formula, symmetry, system, functional, result
lanthanum yttrium gold germanide LaYAu2Ge2, P3m1, -, r2SCAN, calculated E_gap with SO coupling 0.00 eV
ZnSn0.75Ge0.25P2, I-42d, randomly substituted solid solution, HSE06, calculated E_gap with SO coupling 1.69 eV
cerium telluride Ce2Te5, Cmcm, -, r2SCAN+rVV10, calculated E_gap with SO coupling 0.00 eV
Sn5GeTe7, C2/m, -, HSE06, calculated E_gap with SO coupling 0.00 eV
Ti-Pd-Au-Al compound TiPdAuAl, F-43m, -, r2SCAN, calculated E_gap with SO coupling 0.00 eV
In2Po3, Imm2, -, r2SCAN+rVV10, calculated E_gap with SO coupling 0.00 eV
Sr3Ac2N4, C2/m, -, r2SCAN, calculated E_gap with SO coupling 0.00 eV
barium indium tin sulfide Ba2InSnS5, Cmc21, -, HSE06, calculated E_gap with SO coupling 0.00 eV
Ti2Pb6SrBa7O24, R32, -, HSE06, calculated E_gap with SO coupling 1.90 eV; density 7.85 g/cm3; decomposition energy (negative if stable) 28 meV/atom
cesium nickel uranium sulfide Cs2Ni2US4, C2/m, -, r2SCAN, calculated E_gap with SO coupling 0.00 eV
Co-Ni-Pt compound CoNi2Pt9, P4/mmm, -, r2SCAN, calculated E_gap with SO coupling 0.00 eV
Fe-Rh-Ir compound FeRhIr2, Pmm2, -, r2SCAN, calculated E_gap with SO coupling 0.00 eV
Ba4Sn2O, P21/m, -, HSE06, calculated E_gap with SO coupling 0.00 eV
K8Zn11GeS16, C2, -, HSE06, calculated E_gap with SO coupling 2.93 eV
Ac-Ir-Zn compound AcIrZn, P63/mmc, -, r2SCAN, calculated E_gap with SO coupling 0.00 eV
rubidium plutonium hafnium telluride Rb2PuHfTe4, P2/m, -, r2SCAN+rVV10, calculated E_gap with SO coupling 0.00 eV